{"compound": "ordered LiMg0.75Hg0.25", "space_group": "Im-3m", "method": "r²SCAN", "cell volume [Å³]": 303.7, "number of atoms in the cell": 16, "volume per atom [Å³]": 18.98}
{"compound": "SnHfRh2", "space_group": "I4/mmm", "method": "r²SCAN", "unit cell volume [Å³]": 133.4, "number of formula units Z": 2}
{"compound": "Pb3Zr5Te", "space_group": "P63/mcm", "method": "r²SCAN", "volume of the unit cell [Å³]": 419.4, "number of formula units Z": 2, "volume per atom [Å³]": 23.30}
{"compound": "ReMnSr2Si2", "space_group": "P-4m2", "method": "PBEsol", "unit cell volume [Å³]": 140.1, "number of formula units Z": 1}
{"compound": "Al3HfC3", "space_group": "P63/mmc", "method": "r²SCAN", "cell volume V [Å³]": 161.0, "number of atoms in the cell": 14}
{"compound": "Zr3Ti3BBi2", "space_group": "P-62m", "method": "r²SCAN", "unit cell volume [Å³]": 174.9, "number of formula units Z": 1, "volume per atom [Å³]": 19.43}
{"compound": "MgCaNa2Br6", "space_group": "R3", "method": "r²SCAN", "volume of the conventional unit cell (hexagonal axes) [Å³]": 867.2, "number of atoms in the cell": 30, "volume per atom [Å³]": 28.91}
{"compound": "Na2RbBN2", "space_group": "I4/mmm", "method": "r²SCAN", "volume of the unit cell [Å³]": 188.3, "number of formula units Z": 2}
{"compound": "CaCl2", "space_group": "R-3m", "method": "r2SCAN+D3(BJ)-ATM", "unit-cell volume (hexagonal axes) [Å³]": 247.3, "number of atoms in the cell": 9, "volume per atom [Å³]": 27.48}
{"compound": "α-Ti", "method": "optB88-vdW", "unit cell volume (2 atoms) [Å³]": 34.12}
{"compound": "Hg3Ca2Ge", "space_group": "R-3m", "method": "PBE+D3(BJ)", "unit cell volume (hexagonal axes) [Å³]": 435.2, "number of formula units Z": 3}
{"compound": "MgCaSe2", "space_group": "R-3m", "method": "PBEsol", "unit cell volume (hexagonal axes, 12 atoms) [Å³]": 272.1, "volume per atom [Å³]": 22.67}
{"compound": "Na3As-type Na3Sb", "method": "BLYP+D3(BJ)", "unit cell volume [Å³]": 209.2, "number of atoms in the cell": 8, "volume per atom [Å³]": 26.15}
{"compound": "ordered SnS1.5Te0.5", "space_group": "P3m1", "method": "vdW-DF-C09", "volume of the conventional unit cell [Å³]": 148.3, "number of atoms in the cell": 6}
{"compound": "Ba2Pd4PNSb2", "space_group": "P4mm", "method": "PET-OMat-S (machine-learned potential)", "remark": "doubtful: it relaxed to a cell whose proportions differ from the given one's by over 8%", "unit cell volume (Z = 1) [Å³]": 226.3, "volume per atom [Å³]": 22.63}
{"compound": "Li3SbSe2Te2", "space_group": "Cmm2", "method": "HISS", "cell volume V (16 atoms) [Å³]": 571.1}
{"compound": "V14N15", "space_group": "R-3m", "method": "r²SCAN", "volume of the unit cell (hexagonal axes) [Å³]": 737.8, "number of atoms in the cell": 87}
{"compound": "RaO", "space_group": "P63/mmc", "method": "PET-MAD-S 1.6+D3(BJ) (machine-learned potential)", "volume of the unit cell [Å³]": 89.38, "number of formula units Z": 2, "volume per atom [Å³]": 22.34}
{"compound": "Cu6Sn5", "space_group": "C2/c", "method": "LDA", "unit cell volume [Å³]": 738.8, "number of formula units Z": 4, "volume per atom [Å³]": 16.79}
{"compound": "Ni2PdPtSi2", "space_group": "P3m1", "method": "AM05", "remark": "doubtful: it relaxed to a cell whose proportions differ from the given one's by over 8%", "volume of the conventional unit cell [Å³]": 76.13, "number of formula units Z": 1}
{"compound": "VS", "space_group": "P-6m2", "method": "PBEsol", "cell volume V (Z = 1) [Å³]": 25.46}
{"compound": "RuMnV2", "space_group": "P4/mmm", "method": "SevenNet-l3i5 (machine-learned potential)", "unit cell volume (Z = 1) [Å³]": 51.53, "volume per atom [Å³]": 12.88}
{"compound": "bcc Fe", "method": "r²SCAN", "cell volume [Å³]": 23.39, "number of atoms in the cell": 2}
{"compound": "ThPTe", "space_group": "P4/nmm", "method": "r2SCAN+SOC", "cell volume V [Å³]": 159.7, "number of atoms in the cell": 6, "volume per atom [Å³]": 26.62}
{"compound": "CsCl-type CaHg", "space_group": "Pm-3m", "method": "PBEsol", "unit cell volume (2 atoms) [Å³]": 51.41}
{"compound": "B2 KCl", "space_group": "Pm-3m", "method": "r2SCAN+rVV10", "volume of the unit cell [Å³]": 51.98, "number of atoms in the cell": 2}
{"compound": "MoPbSe4", "space_group": "P-1", "method": "r²SCAN", "cell volume [Å³]": 316.8, "number of formula units Z": 2}
{"compound": "TaWTi2Si4", "space_group": "Pmm2", "method": "r²SCAN", "unit cell volume (8 atoms) [Å³]": 120.3}
{"compound": "GaPt2V", "space_group": "Fm-3m", "method": "PBEsol", "unit cell volume [Å³]": 233.7, "number of formula units Z": 4, "volume per atom [Å³]": 14.60}
{"compound": "TaBaO3", "space_group": "Pm-3m", "method": "MACE-MPA-0 (machine-learned potential)", "unit cell volume [Å³]": 70.66, "number of atoms in the cell": 5}
{"compound": "AlB2-type TaB2", "method": "rSCAN", "cell volume [Å³]": 27.38, "number of formula units Z": 1}
{"compound": "Sc2SeS", "space_group": "P63/mmc", "method": "PBEsol", "volume of the conventional unit cell [Å³]": 145.9, "number of formula units Z": 2}